| Crystal | Symmetry | Theory | Result |
|---|---|---|---|
| WCu2Pt | P4/mmm | r²SCAN | unit cell volume 55.15 Å³; number of formula units Z 1 |
| Mg3Cd3Se4Te2 | P3m1 | PBEsol | volume of the unit cell (12 atoms) 351.3 Å³ |
| fluorite-type CoSi2 | Fm-3m | r2SCAN+rVV10 | unit cell volume 149.5 Å³; number of formula units Z 4; volume per atom 12.46 Å³ |
| NiGaO(PO4) | C2/m | r²SCAN | unit cell volume (Z = 4) 373.1 Å³; volume per atom 11.66 Å³ |
| Hg2SeTe | R3m | PBEsol | conventional cell volume (hexagonal axes) 381.4 Å³; number of formula units Z 3 |
| TiSn3O8 | Immm | r2SCANh | volume of the conventional unit cell 277.4 Å³; number of formula units Z 2; volume per atom 11.56 Å³ |
| Fe6IrO12 | R-3 | r²SCAN | cell volume (hexagonal axes) 575.7 Å³; number of atoms in the cell 57 |
| BaHSCl | P6_3mc | PET-OMAD-S (machine-learned potential) | unit cell volume 201.3 Å³; number of atoms in the cell 8 |
| ZnInGaS3Te | P1 | r²SCAN | unit cell volume 177.1 Å³; number of atoms in the cell 7; volume per atom 25.31 Å³ |
| KNbSiO5 | P2_1/c | r²SCAN | unit cell volume (32 atoms) 419.5 Å³ |
| orthorhombic perovskite SmFeO3 | - | B3LYP | cell volume (20 atoms) 239.2 Å³ |
| HfO | P-62m | PBEsol | volume of the conventional unit cell (6 atoms) 73.50 Å³ |
| AgCd2AlTe4 | I-42m | r2SCAN+rVV10 | cell volume 517.9 Å³; number of formula units Z 2 |
| LiBaAs | P63/mmc | LDA | cell volume 154.1 Å³; number of atoms in the cell 6; volume per atom 25.68 Å³ |
| YC2 | P6/mmm | PET-OMat-S (machine-learned potential) | cell volume V (Z = 1) 30.38 Å³ |
| Ca6Sn2Ge | P-62m | r²SCAN | unit cell volume 277.1 Å³; number of formula units Z 1 |